formula & symmetry & system & method & remark & defect formation energy E^f for a mid-gap Fermi level [eV] \\
\hline
TaRuSb & F-43m & O on Sb's site, in the growth that favours it most & r²SCAN with HSE06 band edges & further charges may be stable & 6.09 \\